DFT results

Crystal  Symmetry  Case  Functional  Remark  Result
Ca3Ta4O12F2  R-3m  CB electrons  r2SCAN+SOC  -  Seebeck coefficient at 900 K (doping 1e+18 per cm³) -744 μV/K; Seebeck coefficient at 900 K (doping 1e+19 per cm³) -546 μV/K; Seebeck coefficient at 900 K (doping 1e+20 per cm³) -349 μV/K; Seebeck coefficient at 900 K (doping 1e+21 per cm³) -161 μV/K
Cs3GeS3  C2/m  -  r2SCAN+rVV10  -  band centre from the valence band top (filled shells, S 3p) -1.51 eV
Ba4LaTa3O12  Im-3m  -  hybrid DFT (HSE06)  -  calculated band gap 0.00 eV
Sc2Te3  Fddd  Te vacancy, site 32h at 0.12 0.37 0.54, in the growth that favours it most  r2SCAN+rVV10 with HSE06 band edges  further charges may be stable  formation energy with Fermi level at valence band top (charge +2) 1.20 eV; formation energy with Fermi level at valence band top (charge +1) 1.76 eV; formation energy with Fermi level at valence band top (charge 0) 2.35 eV
AgHgSI  P2_12_12_1  -  r2SCAN+rVV10  -  rms displacement along one axis at 0 K (Ag) 0.061 Å; rms displacement along one axis at 0 K (Hg) 0.047 Å; rms displacement along one axis at 0 K (S) 0.056 Å; rms displacement along one axis at 0 K (I) 0.049 Å
Mg4Hg2S5Se  P3m1  -  PET-OMat-S (machine-learned potential)  without LO-TO splitting  top optical phonon 368 cm⁻¹
Si2N2O(110)–Pb(111) interface  -  -  r2SCAN+rVV10  -  spacing 2.24 Å
Pt5Cu2Al  Pbam  -  DFT (r2SCAN)  -  states at the Fermi level per eV per atom of its element (Pt 5d) 0.57; states at the Fermi level per eV per atom of its element (Cu 3d) 0.30; states at the Fermi level per eV per atom of its element (Al 3p) 0.27